DFT results

When MnBr2 (P-3m1) is calculated with r2SCAN+U+rVV10, the electron effective mass in the ab plane is 1.0 m0.
We ran r2SCAN on NpCuSr$_2$S$_5$ (Cmc2$_1$) and found that its electron effective mass along a is 3.0 m0 and its electron m* (∥ b) is 12 m0.
We ran r2SCAN+rVV10 on C$_{16}$H$_4$N$_4$Cl$_4$ (P$\bar{1}$) and found that its m$_e$* at 10° from b is 1.7 m0, its conduction-band effective mass at 21° from the a axis is 11 m0 and its electron effective mass in a direction tilted 10 degrees from the perpendicular to the ab plane is 23 m0.
When KMnW2O8 (#12) is calculated with r2SCAN+U, the electron m* (∥ b) is 26 m0 and the electron effective mass along a is 48 m0.
We ran r2SCAN on Ag$_2$Sr$_2$TeSeF$_2$ (P4mm) and found that its electron effective mass in the ab plane is 0.28 m0 and its electron mass parallel to the c-axis is 0.38 m0.
We ran r2SCAN+rVV10 on C$_8$H$_{20}$Cl$_3$NPd (Immm) and found that its electron effective mass along a is 7.2 m0 and its electron m* (∥ b) is 49 m0.
When Cs2GeP2 (Ibam) is calculated with r2SCAN+rVV10, the electron mass parallel to the c-axis is 0.58 m0, the electron effective mass along a is 1.5 m0 and the electron m* (∥ b) is 1.5 m0.
When LaKO$_2$ (P6$_3$/mmc) is calculated with r2SCAN, the electron effective mass in the ab plane is 1.2 m0 and the electron mass parallel to the c-axis is 0.79 m0.